Calculated properties

K3Pa2PuTe6 in C2/m, #12 | r2SCAN+rVV10 | hull distance: 10 meV per atom | E_coh: 4.19 eV atom⁻¹ | density ρ: 6.12 g/cm³ | formation enthalpy with spin-orbit coupling: -1.240 eV atom⁻¹
SrHfN2 in P4/nmm | r2SCAN | hull distance: 0.0 meV per atom | E_coh: 6.05 eV atom⁻¹ | density ρ: 7.33 g/cm³ | formation enthalpy with spin-orbit coupling: -1.615 eV atom⁻¹
C11H15LaO10 in P-1, #2 | r2SCAN+rVV10 | hull distance: 116 meV per atom | E_coh: 5.00 eV atom⁻¹ | density ρ: 2.11 g/cm³
ordered Mg0.25Cd0.5Zn0.25Te in I-4, #82 | r2SCAN+rVV10 | hull distance: 8 meV per atom | E_coh: 2.66 eV atom⁻¹ | density ρ: 5.26 g/cm³ | formation enthalpy with spin-orbit coupling: -0.633 eV atom⁻¹
CsAu2AsSe4 in I222, #23 | r2SCAN+rVV10 | hull distance: 57 meV per atom | E_coh: 3.15 eV atom⁻¹ | density ρ: 6.17 g/cm³ | formation enthalpy with spin-orbit coupling: -0.358 eV atom⁻¹
K2MoOCl5 in I4mm, #107 | r2SCAN+U+rVV10 | hull distance: 22 meV per atom | density ρ: 2.74 g/cm³
Tl5Br4F in I4/mmm, #139 | r2SCAN+rVV10 | hull distance: 91 meV per atom | E_coh: 2.91 eV atom⁻¹ | density ρ: 6.95 g/cm³ | formation enthalpy with spin-orbit coupling: -0.966 eV atom⁻¹
CsTlSnCl6 in P312, #149 | r2SCAN+rVV10 | hull distance: 117 meV per atom | E_coh: 3.09 eV atom⁻¹ | density ρ: 3.38 g/cm³ | formation enthalpy with spin-orbit coupling: -1.456 eV atom⁻¹
Tl2CuBr4 in P4/mmm, #123 | r2SCAN+rVV10 | hull distance: 39 meV per atom | E_coh: 2.80 eV atom⁻¹ | density ρ: 5.64 g/cm³ | formation enthalpy with spin-orbit coupling: -0.637 eV atom⁻¹
NiTa2Te2O10 in P-1, #2 | r2SCAN+U | hull distance: 24 meV per atom | density ρ: 7.35 g/cm³ | formation enthalpy with spin-orbit coupling: -2.115 eV atom⁻¹
K4SmNp3O12 in P-1, #2 | r2SCAN+U (remark: 4f levels left out) | hull distance: 5 meV per atom | density ρ: 6.33 g/cm³ | net non-4f magnetic moment: 2 μB per formula unit
SrCa3O4 in Pm-3m | r2SCAN | hull distance: 45 meV per atom | E_coh: 5.54 eV atom⁻¹ | density ρ: 3.83 g/cm³
TlV3O6(SeO3)2 in P6_3, #173 | r2SCAN | hull distance: 0.0 meV per atom | E_coh: 4.89 eV atom⁻¹ | density ρ: 4.64 g/cm³ | formation enthalpy with spin-orbit coupling: -1.808 eV atom⁻¹
K2AlF5 in P4/mmm, #123 | r2SCAN | hull distance: 10 meV per atom | E_coh: 4.73 eV atom⁻¹ | density ρ: 2.59 g/cm³ [measured: K2AlF5 (K2AlF5-3, orthorhombic Pbcn): density = 2.97 g/cm³ (single crystal, 293 K, X-ray density, single-crystal X-ray diffraction)]
VPtSi in Pnma, #62 | r2SCAN | hull distance: 0.0 meV per atom | E_coh: 5.79 eV atom⁻¹ | density ρ: 10.53 g/cm³ | formation enthalpy with spin-orbit coupling: -0.778 eV atom⁻¹
AgBiF4 in I41/amd | r2SCAN | hull distance: 17 meV per atom | E_coh: 3.56 eV atom⁻¹ | density ρ: 7.18 g/cm³ | formation enthalpy with spin-orbit coupling: -2.016 eV atom⁻¹